First-principles data

Task: estimate the phonons alone in r²SCAN, at 300 K result for L12 LaTl3 (Pm-3m).
Answer: mean free path of electrons at 300 K in r2SCAN 6.5 nm

Q: What does phonons alone in r²SCAN, at 300 K give for hexagonal YbGaSn (P63/mmc)?
A: The mean free path of electrons at 300 K in r2SCAN is 17.5 nm.

Task: estimate the phonons alone in r²SCAN, at 300 K result for hexagonal PdBi (P63/mmc).
Answer: mean free path of electrons at 300 K in r2SCAN 9.8 nm

Q: What does phonons alone in r²SCAN, at 300 K give for hexagonal LaPtPb (P-62m)?
A: The mean free path of electrons at 300 K in r2SCAN is 6.1 nm.

Q: What does phonons alone in r²SCAN, at 300 K give for tetragonal MgPt5P (P4/mmm)?
A: The mean free path of electrons at 300 K in r2SCAN is 12.9 nm.

Q: What does phonons alone in r²SCAN, at 300 K give for cubic LaMgCd2 (Fm-3m)?
A: The mean free path of electrons at 300 K in r2SCAN is 9.9 nm.

Q: What does phonons alone in r²SCAN, at 300 K give for hexagonal BaAl2 (P6/mmm)?
A: The mean free path of electrons at 300 K in r2SCAN is 5.2 nm.

Q: What does phonons alone in r²SCAN, at 300 K give for NbTc (Pm-3m)?
A: The mean free path of electrons at 300 K in r2SCAN is 36.0 nm.

Q: What does phonons alone in r²SCAN, at 300 K give for tetragonal CaNiSiN (P4/nmm)?
A: The mean free path of electrons at 300 K in r2SCAN is 9.7 nm.

Q: What does phonons alone in r²SCAN, at 300 K give for PtAu (P4/nmm)?
A: The mean free path of electrons at 300 K in r2SCAN is 12.8 nm.